DFT results

Compound & Space group & System & Functional & Remark & Highest Γ-point phonon frequency [cm-1] \\
\hline
Mg2Mn2S3Se & R3m & - & PET-OMat-S (machine-learned potential) & not the ground state; without LO-TO splitting & 360 \\
rhombohedral PtZnO3 & R-3 & - & DFT-r2SCAN & without LO-TO splitting & 669 \\
cubic Ca3PBr3 & Pm-3m & - & PBEsol+D3(BJ)-ATM & without LO-TO splitting & 243 \\
tetragonal Ga6PdY & P4/mmm & - & DFT-r2SCAN & without LO-TO splitting & 274 \\
orthorhombic Hg8SeTe7 & Fmm2 & - & Stillinger-Weber (force field) & without LO-TO splitting & 198 \\
tetragonal AlGa2As3 & I-4m2 & +2.4% biaxial (001) strain at constant perpendicular cell length & GFN1-xTB (tight binding) & without LO-TO splitting & 309 \\
orthorhombic Gd2GeO5 & Pnma & - & DFT-r2SCAN & without LO-TO splitting & 814 \\
orthorhombic IrLa3O7 & Cmcm & - & DFT-r2SCAN & has imaginary modes; without LO-TO splitting & 656 \\